Simulation summary

PBEsol+DMFT predicts that Hf₂VC₂ [R3̄m] has an electronic heat capacity coefficient γ of 7.695 mJ/(mol K²).
PBEsol+DMFT predicts that La₂CoGa [R3m] has an electronic heat capacity coefficient γ of 9.212 mJ/(mol K²).
PBEsol+DMFT gives ScRhPt2 [P4/mmm] an electronic heat capacity coefficient γ of 8.160 mJ/(mol K²).
PBEsol+DMFT gives the (110) surface of PdNiSb [F-43m] (4.1 Å film) an electronic heat capacity coefficient γ of 5.382 mJ/(mol K²).
PBEsol+DMFT predicts that CoNiSi [Pnma] has an electronic heat capacity coefficient γ of 8.841 mJ/(mol K²).
PBEsol+DMFT predicts that a sheet of Ni2SnTe2 (two layers, turned 180°, Te over Sn) has an electronic heat capacity coefficient γ of 8.425 mJ/(mol K²).
PBEsol+DMFT gives Ni4Sn5Ge3 [P-43m] an electronic heat capacity coefficient γ of 9.04 mJ/(mol K²).
PBEsol+DMFT predicts that TaFeNi₂ [P4/mmm] has an electronic heat capacity coefficient γ of 24.708 mJ/(mol K²).